Simulation summary

Compound, Space group, Functional, Remark, Result, measured
AlB2-type niobium diboride (NbB2), P6/mmm, r²SCAN, -, C_V at 50 K 3.9 J/(mol K); C_V at 100 K 15.0 J/(mol K); C_V at 200 K 34.5 J/(mol K); C_V at 298 K 48.6 J/(mol K); C_V at 600 K 66.0 J/(mol K); C_V at 1000 K 71.4 J/(mol K), heat capacity = 48 J/(mol K) (hexagonal)
Cu₃FeNb₄, P4/mmm, PBEsol+DMFT, "doubtful: differences from other cells or methods may come from unequal k-meshes, smearings or other settings", electronic specific heat coefficient 25.480 mJ/(mol K²), -
IrNiCe₂, P2₁/m, r²SCAN, -, energy above hull (E_hull) 46 meV atom⁻¹; atomization energy per atom 5.51 eV/atom; D(E_F) 1.60 per eV per atom; unrenormalized Sommerfeld coefficient γ_0 15.08 mJ/(mol K²); mass density 10.41 g/cc; formation enthalpy with spin-orbit coupling -0.578 eV/atom, -
YScO3, Pnma, "r2SCAN, harmonic", -, "upper bound over lower bound of the lowest forbidden phonon frequency range (DFT-r2SCAN, 1 if there is none) 1.05; r2SCAN zero-point vibrational energy 63.1 meV atom⁻¹; vibrational entropy S_vib at 298 K (r2SCAN) 95.5 J/(mol K)", -